compound; symmetry; functional; result
CrB; Cmcm, no. 63; CHGNet 0.3.0 (machine-learned potential); unit cell volume (Z = 4) 66.66 Å³
NaLiCu2O4; Cm, no. 8; r2SCAN meta-GGA; "unit cell volume 178.9 Å³; number of formula units Z 2; volume per atom 11.18 Å³"
Sc4PtNi2Sn; R-3m, no. 166; r2SCAN meta-GGA; "unit cell volume (hexagonal axes) 429.2 Å³; number of formula units Z 3"
Cs2CuTaSe4; Fddd; r2SCAN meta-GGA; "unit cell volume (64 atoms) 2208 Å³; volume per atom 34.50 Å³"